| Crystal | Space group | Theory | Result |
|---|---|---|---|
| Cu2CdSn3S8 | R-3m | DFT-r2SCAN | ab-plane effective electron mass 0.19 mₑ; electron effective mass along [001] 0.33 mₑ |
| LiLa(CO3)2 | C2/c | DFT-r2SCAN | electron effective mass me* at 11° from a 13 mₑ; electron mass parallel to the b-axis 15 mₑ; effective electron mass at 11° to the ab-plane normal 40 mₑ |